Simulation summary

[r2SCAN] La2O (P4/mmm), (001) surface (remark: on the LaO side of (001), next to La): activation barrier E_a for NH3(ads) dissociation calculated with the r2SCAN functional = 0.65 eV, r2SCAN dissociative adsorption energy of NH3 (adjacent fragments) = -1.96 eV, transition-state energy E_TS for dissociative adsorption of NH3 (r²SCAN) = -0.033 eV